Computed values

Compound; Symmetry; Case; Method; Remark; Result
C16H12Ag2N8; P-1, no. 2; -; r2SCAN+rVV10; -; "ΔE_hull 315 meV atom⁻¹; cohesive energy (E_coh) 5.01 eV/atom; density 2.09 g/cc"
F-43m InSb(110) on Pnma PrScO3(100); -; -; r2SCAN+rVV10; -; "interface separation energy 0.52 J/m2; shortest nearest-neighbor distance across the interface 2.08 Å; interface dipole potential 0.87 eV"
Ca4NBiTe; Cmcm; -; DFT (PBEsol); -; "wavenumber of the lowest-lying optical phonon at the Brillouin zone centre (negative if imaginary) 62.92 cm-1; mean κ_lat (T = 300 K) 3.071 W/m-K; κl,avg (300 K, no isotope scattering) 3.091 W/m-K"
Cu2VO5; P-1, no. 2; -; hybrid DFT (HSE06); -; calculated bandgap 2.15 eV
C11H8Br2; P-1, no. 2; -; r2SCAN+rVV10; -; "avg. Bader charge (C) -0.02 e; avg. Bader charge (H) 0.07 e; avg. Bader charge (Br) -0.14 e"
Fe2NiAs; I-4, no. 82; -; DFT (PBEsol); -; V/N 11.7 A^3/atom
Ag5Au6Zn; C2/m; -; DFT (r2SCAN); -; "bare plasma frequency ωpl 7.78 eV; √⟨v_F²⟩ 12.0 ×10⁵ m/s; bulk resistivity × electron mean free path 10.1 ×10⁻¹⁶ Ω m²; lowest plasma frequency ωp 7.25 eV; highest plasma frequency ωp in any direction 8.18 eV; resistivity scaling figure of merit ρλ for the best axis 9.13 ×10⁻¹⁶ Ω m²"
Engel's salt (KMgH9C2O10); -; -; DFT (r2SCAN); -; "per-atom electron population of the occupied K(3p) states 6.0; centre of gravity of the occupied K 3p states with respect to the top of the valence band -11.36 eV; per-atom electron population of the occupied H(1s) states 0.4; centre of gravity of the occupied H 1s states with respect to the top of the valence band -7.15 eV; per-atom electron population of the occupied C(2p) states 1.4; centre of gravity of the occupied C 2p states with respect to the top of the valence band -5.55 eV"
Cs2LiAuCl6; I4/mmm, no. 139; -; r2SCAN+rVV10; -; "per-atom electron population of the occupied Cs(5p) states 6.0; centre of gravity of the occupied Cs 5p states with respect to the top of the valence band -6.00 eV; per-atom electron population of the occupied Au(5d) states 9.0; centre of gravity of the occupied Au 5d states with respect to the top of the valence band -3.72 eV; per-atom electron population of the occupied Cl(3p) states 5.6; centre of gravity of the occupied Cl 3p states with respect to the top of the valence band -1.46 eV"
Li2Mg2(SO4)3; Pbcn, no. 60; Zn-for-Li substitution, in the growth that favours it most; r2SCAN with HSE06 band edges; further charges may be stable; defect formation energy at mid-gap 1.56 eV
Mg2GaVO6; R3; at 300 K; DFT (r2SCAN); -; "phonon frequency at which cumulative κ_lat reaches 50% of the total 75 cm-1; phonon frequency at which cumulative κ_lat reaches 90% of the total 266 cm-1"
HoYSe2Br2; Pmm2; -; r2SCAN+rVV10; 4f levels left out; "ΔE_hull 0.0 meV atom⁻¹; density 5.22 g/cc"
Sc2InTe4; Cmcm, no. 63; -; r2SCAN+rVV10; -; "principal component of the electric field gradient at the scandium site -0.80 ×10²¹ V/m²; asymmetry parameter of the electric field gradient at Sc 0.49; Sc quadrupolar coupling magnitude 4.27 MHz; highest ν_NQR(Sc) 0.892 MHz; principal component of the electric field gradient at the indium site 12.7 ×10²¹ V/m²; asymmetry parameter of the electric field gradient at In 0.20"
WMoSe4; Cmm2; interstitial Se, in the growth that favours it most; r2SCAN+rVV10 with HSE06 band edges; further charges may be stable; "charge-state 0 formation energy (EF at the VB maximum) 3.23 eV; charge-state -1 formation energy (EF at the VB maximum) 4.78 eV; charge-state -2 formation energy (EF at the VB maximum) 7.14 eV"
NbAlB4; Immm; -; DFT (r2SCAN); -; "second-order elastic constant C44 124 GPa; second-order elastic constant C55 171 GPa; second-order elastic constant C66 205 GPa"
Cu2InBS4; I-4, no. 82; free carriers (electrons); r2SCAN + spin-orbit coupling; -; "peak τ-scaled power factor σS²/τ at 300 K under the constraint abs(S) ≥ 100 μV K⁻¹ 1.9 ×10¹⁰ W/(m K² s); peak τ-scaled power factor σS²/τ at 600 K under the constraint abs(S) ≥ 100 μV K⁻¹ 5.3 ×10¹⁰ W/(m K² s); peak τ-scaled power factor σS²/τ at 900 K under the constraint abs(S) ≥ 100 μV K⁻¹ 18 ×10¹⁰ W/(m K² s)"